Simulation summary

Compound	Space group	Method	Remark	Formation energy [eV/atom]
NiTi2NbN5	C2/m	r2SCAN	-	-1.11
MgPtCu4	F-43m	r2SCAN	-	-0.21
CsRb3Au2P2	Pm	r2SCAN+rVV10	-	-0.56
Ag4CuPd3O8	C2/m	r2SCAN+U	-	-0.45
TaNbNi	Fmmm	LDA	doubtful: it includes the strain energy of another functional's geometry	-0.20
Li2Ca2P6O18·8H2O	P-1	r2SCAN	-	-1.90
Heusler MnRh2Al	-	PET-OMat-S (machine-learned potential)	-	-0.69
NbIrCoCu	F-43m	MACE-MPA-0 (machine-learned potential)	-	-0.16
Al2SnTe	I-42d	HSEsol	-	-0.16
TlIn7Te4	Cm	PBEsol	-	-0.17
Sr2Cd2P3	C2/m	r2SCAN	-	-0.89
CuAuS	Cmcm	r2SCAN	-	-0.15
Fe2NiP	I-4	r2SCAN	-	-0.32
Mn2Fe3Pd3	R-3m	r2SCAN	not the ground state	-0.07
MgTlO6I	P312	PBEsol	doubtful: two programs disagree under PBEsol	-1.11
ordered BaAs0.25P2.75	P1	PBEsol+D3(BJ)	-	-0.70